Crystal; Space group; Method; Spin moment at the Cr site [μB]
CrOCl (chromium(III) oxychloride); Pmmn, orthorhombic; r2SCAN0; 2.48